Co4Ni4Pd (I4/mmm) by r2SCAN => unit cell volume (18 atoms) 200.5 Å³
C$_{15}$H$_{10}$CsNO$_4$ (P2$_1$, no. 4) by r2SCAN+rVV10 => unit cell volume (Z = 2) 624.3 Å³
AgAsO3 (C2/c) by r2SCAN => unit cell volume 572.0 Å³, number of formula units Z 8
CaScZnGa (F-43m) by LDA => unit cell volume 313.4 Å³, number of atoms in the cell 16